DFT results

Ni2SbTe (Pbcm, no. 57) / DFT (r2SCAN) / electrons per atom (filled shells, Te 5s): 1.8 / band centre from the Fermi level (filled shells, Te 5s): -12.42 eV / electrons per atom (filled shells, Te 5p): 4.3 / band centre from the Fermi level (filled shells, Te 5p): -4.59 eV
Ba6Bi2SbN (P21/c, no. 14) / r²SCAN+rVV10 / electrons per atom (filled shells, Sb 5s): 1.8 / band centre from the valence band top (filled shells, Sb 5s): -7.56 eV / electrons per atom (filled shells, Sb 5p): 4.8 / band centre from the valence band top (filled shells, Sb 5p): -0.70 eV / electrons per atom (filled shells, N 2p): 4.8 / band centre from the valence band top (filled shells, N 2p): -0.98 eV
TlFeIrO6 (thallium iron iridium oxide) (P312, no. 149) / r²SCAN+U / electrons per atom (filled shells, Ir 5d): 6.1 / band centre from the valence band top (filled shells, Ir 5d): -5.01 eV / electrons per atom (filled shells, O 2p): 4.9 / band centre from the valence band top (filled shells, O 2p): -3.45 eV
Y6Co2Ge (yttrium cobalt germanide) (Immm, no. 71) / DFT (r2SCAN) / electrons per atom (filled shells, Ge 4p): 3.2 / band centre from the Fermi level (filled shells, Ge 4p): -2.32 eV
La5Rh2Ge5 (lanthanum rhodium germanide) (C2/m, no. 12) / DFT (r2SCAN) / electrons per atom (filled shells, Ge 4s): 1.4 / band centre from the Fermi level (filled shells, Ge 4s): -8.17 eV / electrons per atom (filled shells, Ge 4p): 2.8 / band centre from the Fermi level (filled shells, Ge 4p): -2.03 eV
intermetallic FeCo5 (P4/mmm, no. 123) / DFT (r2SCAN) / electrons per atom (filled shells, Fe 3d): 6.7 / band centre from the Fermi level (filled shells, Fe 3d): -2.81 eV / electrons per atom (filled shells, Co 3d): 7.8 / band centre from the Fermi level (filled shells, Co 3d): -2.88 eV
intermetallic MnNi6In (P4/mmm, no. 123) / DFT (r2SCAN) / electrons per atom (filled shells, In 5p): 2.6 / band centre from the Fermi level (filled shells, In 5p): -4.08 eV
C26H39Cl2N2O4Sc (C2) / r²SCAN+rVV10 / electrons per atom (filled shells, C 2p): 2.9 / band centre from the valence band top (filled shells, C 2p): -4.77 eV / electrons per atom (filled shells, O 2p): 4.3 / band centre from the valence band top (filled shells, O 2p): -4.63 eV / electrons per atom (filled shells, Cl 3p): 5.6 / band centre from the valence band top (filled shells, Cl 3p): -1.40 eV
BaYCuCoO5 (P4/nmm, no. 129) / r²SCAN+U / electrons per atom (filled shells, Co 3d): 6.9 / band centre from the valence band top (filled shells, Co 3d): -4.50 eV / electrons per atom (filled shells, O 2p): 5.1 / band centre from the valence band top (filled shells, O 2p): -2.65 eV
Y8C3OS3 (R-3m, no. 166) / DFT (r2SCAN) / electrons per atom (filled shells, Y 4d): 1.8 / band centre from the Fermi level (filled shells, Y 4d): -2.93 eV / electrons per atom (filled shells, C 2p): 3.4 / band centre from the Fermi level (filled shells, C 2p): -2.12 eV / electrons per atom (filled shells, O 2p): 5.0 / band centre from the Fermi level (filled shells, O 2p): -5.54 eV
intermetallic La3Cu2In4 (C2/m, no. 12) / DFT (r2SCAN) / electrons per atom (filled shells, La 5d): 2.2 / band centre from the Fermi level (filled shells, La 5d): -2.14 eV / electrons per atom (filled shells, La 4f): 0.1 / band centre from the Fermi level (filled shells, La 4f): -1.43 eV / electrons per atom (filled shells, Cu 3d): 9.7 / band centre from the Fermi level (filled shells, Cu 3d): -2.98 eV
intermetallic La3IrGa3Sn2 (P-62m, no. 189) / DFT (r2SCAN) / electrons per atom (filled shells, Ga 4s): 1.2 / band centre from the Fermi level (filled shells, Ga 4s): -6.52 eV / electrons per atom (filled shells, Ga 4p): 2.0 / band centre from the Fermi level (filled shells, Ga 4p): -3.17 eV / electrons per atom (filled shells, Sn 5s): 1.3 / band centre from the Fermi level (filled shells, Sn 5s): -7.41 eV
intermetallic LaYZn2Ga2 (P3m1, no. 156) / DFT (r2SCAN) / electrons per atom (filled shells, Zn 3d): 9.9 / band centre from the Fermi level (filled shells, Zn 3d): -7.46 eV / electrons per atom (filled shells, Ga 4s): 1.3 / band centre from the Fermi level (filled shells, Ga 4s): -6.45 eV / electrons per atom (filled shells, Ga 4p): 2.8 / band centre from the Fermi level (filled shells, Ga 4p): -1.99 eV
Ag3(AsO4)2 (P-1) / DFT (r2SCAN) / electrons per atom (filled shells, Ag 4d): 9.4 / band centre from the Fermi level (filled shells, Ag 4d): -3.03 eV / electrons per atom (filled shells, As 4s): 0.5 / band centre from the Fermi level (filled shells, As 4s): -9.46 eV / electrons per atom (filled shells, As 4p): 1.2 / band centre from the Fermi level (filled shells, As 4p): -5.58 eV
Y6O5F8 (P1, no. 1) / DFT (r2SCAN) / electrons per atom (filled shells, Y 4d): 1.1 / band centre from the valence band top (filled shells, Y 4d): -2.95 eV / electrons per atom (filled shells, O 2p): 4.9 / band centre from the valence band top (filled shells, O 2p): -1.39 eV / electrons per atom (filled shells, F 2p): 5.6 / band centre from the valence band top (filled shells, F 2p): -4.01 eV
Ni3CuAl2 (Cmmm) / DFT (r2SCAN) / electrons per atom (filled shells, Ni 3d): 8.9 / band centre from the Fermi level (filled shells, Ni 3d): -1.98 eV / electrons per atom (filled shells, Cu 3d): 9.7 / band centre from the Fermi level (filled shells, Cu 3d): -3.60 eV / electrons per atom (filled shells, Al 3p): 2.4 / band centre from the Fermi level (filled shells, Al 3p): -4.46 eV